First-principles data

When As in Si(001) under Sb at Δμ = −0.4 eV is calculated with VASP (PBE), the surface energy σ is 0.716 J/m², the chemical potential at which the surface clears is -0.906 eV, the average surface stress f is -0.141 N/m, the distance to the nearest boundary in the phase diagram is 0.50 eV and the ΔE (segregation) is -1.10 eV.